DFT results

[r2SCAN with HSE06 band edges] diyttrium carbide in contact with 6H-SiC(0001) (remark: this method failed its lab check): n-SBH = -0.26 eV, p-SBH = 3.16 eV
[DFT (r2SCAN)] Sm-type thulium (remark: 4f levels left out): computed band gap = 0.0 eV [expt.: Tm (P63/mmc): band gap = 0 eV (a metal, no gap)]
[r2SCAN0] HoLiO2 in No. 166: computed band gap = 6.9 eV
[DFT (r2SCAN)] V4Cu4SrBaO16 in No. 122: energy above the convex hull = 8 meV per atom, cohesive energy E_c = 5.41 eV per atom, D_calc = 4.76 g cm⁻³
[HSE06+SOC] CaSn2O4 in Imma, holes: absolute Seebeck coefficient S(T = 600 K) at doping level N = 1e+18 cm⁻³ = 644 μV/K, absolute Seebeck coefficient S(T = 600 K) at doping level N = 1e+19 cm⁻³ = 446 μV/K, absolute Seebeck coefficient S(T = 600 K) at doping level N = 1e+20 cm⁻³ = 254 μV/K, absolute Seebeck coefficient S(T = 600 K) at doping level N = 1e+21 cm⁻³ = 96 μV/K
[hybrid DFT (HSE06)] ZnCd3Te4 in No. 215, substitutional vanadium impurity at the zinc site: spectral width of the emission at room temperature (e⁻ capture, initial q = +1) = 0.30 eV
[r2SCAN0] K2Cs4SbP in No. 187: computed minimum direct band gap = 1.641 eV
[r2SCAN+rVV10] UAg2Cs2S4 in No. 12: computed E_g (direct) = 0.74 eV, computed energy gap including spin-orbit interaction = 0.43 eV
[r2SCAN with HSE06 band edges] baddeleyite-type hafnium oxide, substitutional bromine impurity at the oxygen site, on the 4e position, fractional coordinates 0.43, 0.17, 0.66: ZPL for capture of a valence-band hole (initial charge state 0) = 4.96 eV, Franck–Condon relaxation energy on hole trapping by the 0 charge state = 0.81 eV, average phonon energy for hole capture in charge state 0 = 64 meV, lower bound on the Huang–Rhys factor S for hole capture in charge state 0 = 12.7, classical NMP hole-capture barrier (initial charge state 0) = 5.33 eV, luminescence band maximum for radiative capture of a hole by the defect with charge 0 = 4.15 eV
[r2SCAN+rVV10] NpSrTl2S4 in No. 10: S 3p orbital occupancy per atom = 4.7, normalized first moment of the occupied S 3p projected density of states about the VBM = -2.30 eV
[r2SCAN with HSE06 band edges] B-Ta2O5 in C2/c, Au on Ta's site: spectral width of the emission at room temperature (e⁻ capture, initial q = -1) = 0.70 eV
[r2SCAN+rVV10] Fd-3m YNi2(100) on Cmc21 K2Se3(010): shortest nearest-neighbour distance across the interface = 2.28 Å, dipole potential step across the interface = -1.22 eV
[r2SCAN+rVV10] PuScTl2S4 in No. 10: energy above the convex hull = 19 meV per atom, cohesive energy E_c = 4.66 eV per atom, D_calc = 6.89 g cm⁻³, formation enthalpy with spin-orbit coupling = -1.498 eV per atom
[evGW0] karrooite (magnesium dititanate) in No. 63: computed band gap = 5.4 eV [expt.: band gap = 3.6 eV (298 K)]
[DFT (r2SCAN)] Dy3SmLi4S8 in No. 166: energy above the convex hull = 2 meV per atom, D_calc = 4.64 g cm⁻³
[DFT (r2SCAN)] Ni4Ca3Si4 in No. 71: Ni 3d orbital occupancy per atom = 9.0, normalized first moment of the occupied Ni 3d projected density of states about E_F = -2.06 eV, Si 3p orbital occupancy per atom = 3.4, normalized first moment of the occupied Si 3p projected density of states about E_F = -2.99 eV